Formula, Symmetry, System, Theory, Plasma energy of the free electrons [eV]
spinel MgZr2S4, -, -, "r2SCAN, from the optical spectrum", 3.20
cubic TiPtZn2, Fm-3m, -, "r2SCAN, from the optical spectrum", 2.90
rhombohedral InSb2Te4, R-3m, "wavelength: 350, thickness: 10", "r2SCAN+rVV10, from the optical spectrum", 2.90